Computed values

- TlAtBr2 in R-3m, #166: r2SCAN+rVV10 number of electrons in occupied 6s states per Tl atom 2.0, normalized first moment of the occupied Tl 6s projected density of states about the VBM -4.06 eV, number of electrons in occupied 6p states per Tl atom 0.8, number of electrons in occupied 6p states per At atom 4.8, normalized first moment of the occupied At 6p projected density of states about the VBM -1.27 eV, number of electrons in occupied 4p states per Br atom 5.3
- CrSbSe2 in R-3m, #166: r2SCAN + SOC Se orbital magnetic moment (spin quantization axis along a) 0.003 μB
- Sr6Se5 in C2/m, #12: HSE06 + SOC intrinsic Seebeck coefficient at 600 K -497 uV/K, intrinsic Seebeck coefficient at 900 K -364 uV/K
- YB in R-3m: r2SCAN+rVV10 ΔE_f -0.4 eV per atom